According to HSE06, MgZrIrCo (#216) (ε_biax = -1.5% in the (110) plane) has a cell volume per atom of 15 Å³ per atom.
According to PBEsol, ordered Mg0.125Cd0.875O (#156) has a cell volume per atom of 15 Å³ per atom.